La$_5$Te (P4/mmm, #123) by PBEsol → average DOS within approximately ±0.2 eV of the Fermi level 1.384 states/eV per atom, modulus of rigidity (Hill average) 16.53 GPa, E$_{VRH}$ 42.81 GPa, elastic constant C$_{11}$ 63.08 GPa, elastic constant C$_{12}$ 12.53 GPa, elastic constant C$_{13}$ 30.64 GPa
LaMo5 (P4/mmm) by LDA+U+SOC → average DOS within approximately ±0.2 eV of the Fermi level 1.029 states/eV per atom
VIr$_3$Ga$_2$ (P4/mmm, #123), at 5 GPa by PBEsol → average DOS within approximately ±0.2 eV of the Fermi level 0.479 states/eV per atom, modulus of rigidity (Hill average) 114.0 GPa, E$_{VRH}$ 301.6 GPa, elastic constant C$_{12}$ 140.4 GPa, elastic constant C$_{13}$ 233.5 GPa, elastic constant C$_{33}$ 349.0 GPa
6R-TaSe$_2$, ε$_{biax}$ = -1% in the (0001) plane by LDA → average DOS within approximately ±0.2 eV of the Fermi level 0.634 states/eV per atom
PbSi$_8$C (R3m, #160) by HSE06 → average DOS within approximately ±0.2 eV of the Fermi level 0.077 states/eV per atom
(010) Ta$_2$NbW$_3$ surface (Cmmm, #65), 13.6 Å slab by HSE06 → average DOS within approximately ±0.2 eV of the Fermi level 0.683 states/eV per atom
RhPd (P3m1) by optB88-vdW → average DOS within approximately ±0.2 eV of the Fermi level 1.711 states/eV per atom, mean Fermi speed 2.761 10⁵ m/s
YbGa (Pm-3m, #221) by MS-PBEl → average DOS within approximately ±0.2 eV of the Fermi level 0.437 states/eV per atom, mean Fermi speed 8.342 10⁵ m/s
Ti3S4Te2 (P3m1) by r²SCAN+D3(BJ) → average DOS within approximately ±0.2 eV of the Fermi level 0.351 states/eV per atom
In$_2$GeS$_4$ (I-4m2, #119) by LDA → average DOS within approximately ±0.2 eV of the Fermi level 0.180 states/eV per atom
ScRh$_4$Al$_3$ (R-3m, #166), fixed ScRh$_4$Ga$_3$ cell by HISS → average DOS within approximately ±0.2 eV of the Fermi level 0.156 states/eV per atom
YCu$_4$Ga (Cmmm, #65) by rMS-RPBEl → average DOS within approximately ±0.2 eV of the Fermi level 0.468 states/eV per atom
PtCu6Zn (P4/mmm) by LDA (VWN) → average DOS within approximately ±0.2 eV of the Fermi level 0.291 states/eV per atom
AgBi2F8 (C2/m), (110) surface, 3.5 Å film by LDA → average DOS within approximately ±0.2 eV of the Fermi level 0.420 states/eV per atom
ZrW$_2$Mo$_2$C$_5$ (P3m1, #156), fixed TaW$_2$Mo$_2$C$_5$ cell by WC → average DOS within approximately ±0.2 eV of the Fermi level 0.371 states/eV per atom
Cu2SnSb (R-3m), on the lattice of Au2SnSb by r2SCAN → average DOS within approximately ±0.2 eV of the Fermi level 0.480 states/eV per atom, mean Fermi speed 8.615 10⁵ m/s, ħω_p (directional average) 7.055 eV, intraband plasma energy for polarisation parallel to the basal plane 7.619 eV, free-carrier plasma energy in the c direction 5.763 eV, orientation-averaged ρλ product 9.911 10⁻¹⁶ Ω m²
Pt$_3$SeS$_3$Te$_2$ (P3m1, #156), ε$_{biax}$ = +2.4% in the (0001) plane by HSE06+D3(BJ) → average DOS within approximately ±0.2 eV of the Fermi level 0.266 states/eV per atom, strain energy 14.85 meV/atom, mean in-plane stress (negative in compression) 5.252 GPa
(110) LaYNiCu surface (F-43m, #216), 4.9 Å slab by HSE06 → average DOS within approximately ±0.2 eV of the Fermi level 0.537 states/eV per atom
LaCoGe6 (P4/mmm) by r²SCAN+rVV10 (remark: doubtful) → average DOS within approximately ±0.2 eV of the Fermi level 0.533 states/eV per atom
ordered Sn$_{0.5}$Ge$_{0.5}$ (Amm2, #38), -1% uniaxial deformation along [100] by r2SCAN → average DOS within approximately ±0.2 eV of the Fermi level 0.369 states/eV per atom, uniaxial stress (+ tensile, − compressive) -0.737 GPa
(110) HfPtNiIn surface (F-43m, #216), 9.0 Å slab by PBEsol → average DOS within approximately ±0.2 eV of the Fermi level 0.661 states/eV per atom
(110) Nb$_4$Ru$_5$Zn surface (P4/mmm, #123), 8.9 Å slab by PBEsol (remark: doubtful) → average DOS within approximately ±0.2 eV of the Fermi level 0.649 states/eV per atom
YPd$_2$P$_2$ (P4/mmm, #123) by r²SCAN-L → average DOS within approximately ±0.2 eV of the Fermi level 0.430 states/eV per atom
ZrPd$_2$Cu (I4/mmm, #139), ε$_{biax}$ = -1.5% in the (110) plane by r2SCAN → average DOS within approximately ±0.2 eV of the Fermi level 0.383 states/eV per atom, mean Fermi speed 5.313 10⁵ m/s, strain energy 7.463 meV/atom, mean in-plane stress (negative in compression) -5.097 GPa